At the HSE06 + SOC level, mobile electrons in ordered Sn0.5Ge0.5Te (space group Pm, #6) shows a Seebeck coefficient at 300 K (doping 1e+19 per cm³) of -108 μV/K and a Seebeck coefficient at 300 K (doping 1e+20 per cm³) of -69 μV/K.
At the DFT (r2SCAN) level, Ti6IrPt5 (space group C2/m, #12) shows a resistivity times mean free path along worst axis of 14.9 ×10⁻¹⁶ Ω m².
At the r2SCAN+rVV10 level, the (012) surface of TeBr2 (space group P1) shows a surface energy of 0.16 J/m2.
At the DFT (r2SCAN) level, VSbO5 (space group P-1, #2) shows a volume of 14.3 Å³/atom.
According to DFT (r2SCAN), CaIr2Si2 (space group P4/nmm, #129) has a shear modulus of 55.6 GPa, a Young's modulus of 150 GPa, a Poisson ratio of 0.35, a density of 9.54 g/cm³, a hydrostatic bulk modulus of 165 GPa and a universal anisotropy index of 0.18.
According to PBEsol+D3(BJ), zincblende gallium nitride (space group F-43m, #216) (+1.5% shear, axes [110] and [001]) has a lowest optical phonon at the zone centre (negative if imaginary) of 547.3 cm⁻¹, a mean electronic relative permittivity of 5.912 and a long-wavelength refractive index (mean over directions) of 2.431. When unstrained GaN (cubic, F-43m) is measured, the refractive index is 2.398 (at 589 nm). When unstrained GaN (zinc blende, F-43m) is measured, the electronic permittivity is 5.35 (single crystal, 300 K).
At the DFT (r2SCAN) level, YNi5Si3 (space group Pnma, #62) shows a mean Bader basin volume (Y) of 13.7 Å³, a mean Bader basin volume (Ni) of 12.5 Å³ and a mean Bader basin volume (Si) of 12.9 Å³.
At the DFT (r2SCAN) level, Nb2Fe3Ge (space group P63/mmc, #194) shows a mean Bader basin volume (Nb) of 14.9 Å³, a mean Bader basin volume (Fe) of 12.5 Å³ and a mean Bader basin volume (Ge) of 15.8 Å³.
According to DFT (r2SCAN), MnUSe3 (space group Cmcm, #63) has a distance to the next valence band of its spin of 0.01 eV.
At the DFT (r2SCAN) level, ScPd5Al4 (space group P4/mmm, #123) shows an energy of formation of -0.89 eV/atom.
According to r2SCAN+rVV10, BaSrMnS3 (space group Pnma) has a nearest neighbours (Mn–S) of 2.37 Å, a nearest neighbours (Sr–S) of 3.06 Å and a nearest neighbours (Ba–S) of 3.10 Å.
According to DFT (r2SCAN), MnFeGa (space group P63/mmc) has a net moment of 2.00 μB/atom.
According to r2SCAN+rVV10, a (10-1) slab of C16H15CdClN2O2S (space group P-1, #2) (top layer H, then H (out of CH2), S, C, half a plane of C, H, CH (out of CH2), CH and C) has a surface energy of 0.18 J/m2.
According to DFT (r2SCAN), Ca11Mn2N10 (space group Cm, #8) has an elastic constant (C11) of 124 GPa, an elastic constant (C12) of 27.5 GPa, an elastic constant (C13) of 33.3 GPa, an elastic constant (C22) of 111 GPa, an elastic constant (C23) of 37.7 GPa and an elastic constant (C33) of 124 GPa.
At the DFT (r2SCAN) level, CaRhPdAs2 (space group I-4m2, #119) shows an electrons per atom (filled shells, As 4p) of 3.7 and a band centre from the Fermi level (filled shells, As 4p) of -4.46 eV.
At the DFT (r2SCAN) level, NbV3C2As2 (space group P3m1, #156) shows a permittivity at 633 nm (ε1) of -1.6 and a permittivity at 633 nm (ε2) of 22.
According to r2SCAN+rVV10, C10H12Br4N2Pb (space group C2/m, #12) has an energy of formation of -0.24 eV/atom.
At the r2SCAN+rVV10 level, Tl3Bi2SbSe6 (space group C2/m, #12) shows an electron mass (at 2° from the normal to the ab plane) of 0.10 m_e and an electron mass (across that direction) of 0.15 m_e.
At the DD-RSH-CAM with spin-orbit coupling level, potassium pentaselenide (space group P212121, #19) shows a calculated excess of the least direct gap over the band gap by DD-RSH-CAM of 0.03 eV.
According to DFT (r2SCAN), TiV2C2 (space group Immm, #71) has a shear modulus of 149 GPa and a Young's modulus of 363 GPa.
At the vdW-DF3-opt2 level, PbZnBiH (space group P3m1) shows a density of states within about 0.2 eV of the Fermi level of 0.102 states/eV per atom.
According to DFT (r2SCAN), Na2SrPaF8 (space group I-4m2) has an energy of formation of -3.80 eV/atom.
At the DFT (r2SCAN) level, Hf3TaAl8 (space group R3m, #160) shows a permittivity at 633 nm (ε1) of 6.6 and a permittivity at 633 nm (ε2) of 30.
At the DFT (r2SCAN) level, NiRh4Pd (space group P4/mmm) shows a width of hyperbolic range of 0.00 eV and a mean interband ε2 from 800 to 2500 nm of 86.
At the hybrid DFT (HSE06) level, antiperovskite Sr3SnO (space group Pm-3m) (remark: without spin-orbit coupling) shows a calculated band gap of 0.16 eV.
At the DFT (r2SCAN) level, SnSi2N2 (space group Cmc21, #36) shows a shear modulus of 75 GPa and a Young's modulus of 180 GPa.
According to DFT (r2SCAN), a (10-10) slab of Yb2Pb (space group P63/mmc, #194) (top layer YbPb, then 2 Yb) has a work function of 3.58 eV.
According to DFT (PBEsol), NaCsTe (space group F-43m) has a volume of 46.1 Å³/atom.
According to DFT (r2SCAN), a (110) slab of tantalum pentoxide (space group Pmmn, #59) (top layer O, then TaO) has a filled surface states above valence top of 0.23 eV and a tensile surface stress averaged over directions of 4.1 N/m.
At the r2SCAN+rVV10 level, C26H20N2S6 (space group P-1, #2) shows a mean electron mass of 8.30 m_e.
At the DFT-LDA level, CdPb4S5 (space group Immm) shows a bulk modulus of 68 GPa.
According to DFT (r2SCAN), La3RuIn (space group P63/mmc, #194) has a mean Bader basin volume (La) of 26.8 Å³, a mean Bader basin volume (Ru) of 24.5 Å³ and a mean Bader basin volume (In) of 45.8 Å³.